r²SCAN gives La2Pd4AuP3 (space group P-4m2) a resistivity times mean free path along worst axis of 32.2 ×10⁻¹⁶ Ω m². HSE06 with spin–orbit coupling predicts that the interface of Si0.9375Ge0.0625 with Si0.78125Ge0.21875 grown on Si(001) has an electron barrier from the first layer into the second of 0.048 eV, a hole barrier from the first layer into the second of -0.165 eV, a theoretical first layer's gap of 1.073 eV and a theoretical second layer's gap of 0.956 eV. r²SCAN gives La2OS2 (space group P21/c) an elastic constant (C44) of 38.8 GPa, an elastic constant (C55) of 28.9 GPa, an elastic constant (C66) of 45.2 GPa, an elastic constant (C15) of -4.7 GPa, an elastic constant (C25) of 0.7 GPa and an elastic constant (C35) of -1.3 GPa. r²SCAN predicts that Co3Pd (space group P63/mmc) has a largest atomic moment of 2.05 μB, a magnetisation of 1.46 T, a size of the spin polarisation at Fermi level of 38 % and a lead of parallel spins over the best other order of 95 meV per magnetic atom. r²SCAN predicts that FePd3Pt2 (space group P21/m) has a volume of 14.7 Å³ per atom. r²SCAN gives LiAgCuF6 (space group C2/c) an electron density of states mass of 7.3 m_e, an effective density of conduction states at 300 K of 5e+20 per cm³, a distance to the next conduction band of its spin of 0.08 eV, a hole mass of 4.5 m_e, a hole density of states mass of 3.6 m_e and an effective density of valence states at 300 K of 1.7e+20 per cm³. r²SCAN+U shifted to the HSE06 gap predicts that Li3MnAl2O6 (space group P-1) has a refractive index at long wavelengths of 1.75, an electronic permittivity of 3.06, a refractive index at 589 nm of 1.79, a birefringence at long wavelengths of 0.131, a birefringence at 589 nm of 0.147 and a Abbe number of 28. r²SCAN gives NiFeSe4 (space group P21/c) (at T = 600 K) a frequency below which heat is carried in 100 nm grains (50%) of 98 cm-1 and a frequency below which heat is carried in 100 nm grains (90%) of 165 cm-1. r²SCAN predicts that Pt6Cu5P (space group C2/m) has a states at the Fermi level per eV per atom of its element (Pt 5d) of 0.35, a states at the Fermi level per eV per atom of its element (Cu 3d) of 0.19 and a states at the Fermi level per eV per atom of its element (P 3p) of 0.30. r²SCAN+rVV10 predicts that LaHf4Se8 (space group R-3m) has an interband ε2 (0.5 eV) of 15, an interband ε2 (0.75 eV) of 4.3, an interband ε2 (1 eV) of 1.2, an interband ε2 (1.25 eV) of 0.55, an interband ε2 (1.5 eV) of 0.38 and an interband ε2 (2 eV) of 1.7. r²SCAN+rVV10 gives a film of fcc Th(100) on hexagonal BN(0001) a shortest distance across of 3.62 Å and an interface dipole of 1.32 eV. r²SCAN gives MnPtZn4 (space group P21/m) a net moment of 0.00 μB per atom. r²SCAN predicts that MgMoRh2 (space group P4/mmm) has a mean Bader charge (Mg) of 1.57 e, a mean Bader charge (Mo) of 0.80 e and a mean Bader charge (Rh) of -1.19 e. r²SCAN+rVV10 predicts that CsTlO (space group C2/m) has an energy above hull of 0.0 meV/atom, a cohesive energy of 3.13 eV/atom, a density of 7.13 g/cm³ and a formation energy with spin-orbit coupling of -1.110 eV/atom. r²SCAN predicts that CaSnB2S6 (space group R-3) has a distance to the next valence band of 0.00 eV. r²SCAN gives TmSnGe (space group Cmcm) an interband ε2 (3 eV) of 17 and an interband ε2 (5 eV) of 9.4. r²SCAN gives ordered Hf0.5Zr2.5N2 (space group C2/m) an elastic constant (C44) of 70.5 GPa, an elastic constant (C55) of 88.1 GPa, an elastic constant (C66) of 124 GPa, an elastic constant (C15) of -26.5 GPa, an elastic constant (C25) of 20.3 GPa and an elastic constant (C35) of 22.4 GPa. PBEsol gives a sheet of Sn2S3Te an electron affinity of 5.35 eV. r²SCAN+rVV10 predicts that C6H6CuN8O4 (space group P21/c) has an energy of formation of -0.21 eV per atom. r²SCAN predicts that Y2TiCo2 (space group Immm) has an electrons per atom (filled shells, Y 4d) of 2.2, a band centre from the Fermi level (filled shells, Y 4d) of -1.85 eV, an electrons per atom (filled shells, Ti 3d) of 2.9, a band centre from the Fermi level (filled shells, Ti 3d) of -1.58 eV, an electrons per atom (filled shells, Co 3d) of 7.9 and a band centre from the Fermi level (filled shells, Co 3d) of -1.99 eV. r²SCAN gives Ag3Au3In (space group Imm2) a spin polarisation of the current, negative for the minority spin of 0.00 %, a lowest plasma frequency of any direction of 6.51 eV, a highest plasma frequency of any direction of 7.81 eV, a resistivity times mean free path of 11.3 10⁻¹⁶ Ω m², a resistivity times mean free path, along the best axis of 9.6 10⁻¹⁶ Ω m² and a resistivity times mean free path, along the worst axis of 14.2 10⁻¹⁶ Ω m². HSE06 gives Li4AuI2Cl (space group P2/m) a theoretical band gap of 2.24 eV. r²SCAN, from the optical spectrum predicts that Cu2SCl (space group Pmn21) has a plasma energy of the free electrons of 2.66 eV. r²SCAN predicts that TaPd5 (space group Cmmm) has a wavelength (dip in reflectance) of 520 nm and a reflectance (dip in reflectance) of 57 %.